Simulation summary

ordered In0.8Al0.2P0.6As0.4 (space group I-4m2); DFT-HSE06; unit cell volume 511.5 Å³; number of atoms in the cell 20
Sr3Ga2S6 (space group I4/mmm); DFT-PBEsol; unit cell volume 511.8 Å³; number of atoms in the cell 22; volume per atom 23.26 Å³
Ti12MoSn3 (space group Pmmm); DFT-r2SCAN; unit cell volume (16 atoms) 283.7 Å³
Au2SnBi2 (space group P21/m); MACE-MPA-0 (machine-learned potential); unit cell volume 273.9 Å³; number of formula units Z 2
CdTiN2 (space group Pna21); DFT-r2SCAN; unit cell volume (16 atoms) 222.7 Å³; volume per atom 13.92 Å³
SrPt4Ag (space group F-43m); DFT-PBEsol; unit cell volume (24 atoms) 433.6 Å³; volume per atom 18.07 Å³
Mo3Ru2Cu3 (space group R32); DFT-PBEsol; unit cell volume (hexagonal axes) 326.8 Å³; number of formula units Z 3
C11H11N3S2 (space group P-1); r2SCAN+rVV10; unit cell volume (54 atoms) 542.2 Å³; volume per atom 10.04 Å³
Fe5Al6 (space group Immm); MACE-MPA-0 (machine-learned potential); unit cell volume (Z = 2) 278.0 Å³
Al2SnI2Br4 (space group P1); PET-OMAD-S+D3(BJ) (machine-learned potential); unit cell volume (9 atoms) 285.2 Å³
LiAgSO4 (space group I-4); MACE-MPA-0 (machine-learned potential); unit cell volume 207.6 Å³; number of atoms in the cell 14
Ba2CaBi2 (space group Ibam); r2SCAN+rVV10; unit cell volume (Z = 4) 866.6 Å³
Sr2Ca2MgCdAs2Sb2 (space group Cm); DFT-HSE06; unit cell volume 593.1 Å³; number of formula units Z 2
Pt3Tl (space group Pm-3m); r2SCAN+SOC; unit cell volume 66.90 Å³; number of atoms in the cell 4
Al2S2Se (space group Cc); DFT-PBEsol (remark: doubtful: two programs disagree under PBEsol); unit cell volume (Z = 4) 452.1 Å³
NaAlSe2 (space group P-3m1); DFT-HSE06; unit cell volume 83.53 Å³; number of formula units Z 1
Zr4Ag3In (space group P4/mmm); BEEF-vdW; unit cell volume 166.6 Å³; number of atoms in the cell 8; volume per atom 20.82 Å³
KPt2Zn3 (space group P6/mmm); DFT-r2SCAN; unit cell volume (6 atoms) 114.1 Å³
cinnabar (HgS); DFT-r2SCAN; unit cell volume (Z = 3) 152.1 Å³
Ba2ZnGa (space group P21/m); DFT-r2SCAN; unit cell volume (Z = 2) 275.5 Å³
TaMo2W3Al2 (space group C2); PET-OMAD-S (machine-learned potential); unit cell volume (Z = 2) 246.0 Å³
Pt4Ag3 (space group I4/mmm); DFT-PBEsol; unit cell volume 218.4 Å³; number of atoms in the cell 14
SrPbZn2O2S2 (space group P3m1); rev-vdW-DF2; unit cell volume 155.0 Å³; number of atoms in the cell 8; volume per atom 19.38 Å³
BaSr2Ca10 (space group Fmmm); DFT-r2SCAN; unit cell volume 2568 Å³; number of atoms in the cell 52; volume per atom 49.39 Å³